Computed values

DFT (r2SCAN) gives 84R-silicon carbide a unit cell volume (hexagonal axes) of 1736 Å³ and a number of formula units Z of 84.
PW91 gives B1 lead sulfide a cell volume V (8 atoms) of 215.4 Å³.
r²SCAN+D3(BJ) predicts that GaAg$_3$Ba in I4mm, No. 107 has a cell volume of 235.4 Å³ and a number of atoms in the cell of 10.
DFT (PBE) predicts that Ge$_4$PbC$_3$ in P3m1, No. 156 has a cell volume V of 134.7 Å³ and a number of atoms in the cell of 8.
DFT (r2SCAN) predicts that InBAsSb in P4/mmm has a unit-cell volume (Z = 1) of 82.70 Å³.
r²SCAN0 gives rhombohedral AlBiO$_3$ a volume of the conventional unit cell (hexagonal axes) of 329.7 Å³ and a number of atoms in the cell of 30.
PET-MAD-S 1.6 (machine-learned potential) gives Al$_6$ZnMg$_2$ in C2/m, No. 12 a unit cell volume (Z = 2) of 325.4 Å³.
SG4 predicts that HfRh2Ga in Immm has a unit-cell volume of 120.2 Å³ and a number of atoms in the cell of 8.
DFT (PBEsol) gives HgSrO$_2$ in R$\bar{3}$m, No. 166 a unit cell volume (hexagonal axes) of 238.6 Å³, a number of atoms in the cell of 12 and a volume per atom of 19.89 Å³.
PET-MAD-S 1.6 (machine-learned potential) gives TiNbSn$_2$O$_6$ in I4mm, No. 107 a unit cell volume (Z = 2) of 266.3 Å³.
DFT (r2SCAN) predicts that Pt4Cu5Ge in P-1 has a unit cell volume (10 atoms) of 133.5 Å³ and a volume per atom of 13.35 Å³.
optB86b-vdW predicts that Sc$_2$MgC in R$\bar{3}$m, No. 166 has a unit-cell volume (hexagonal axes, 12 atoms) of 227.6 Å³.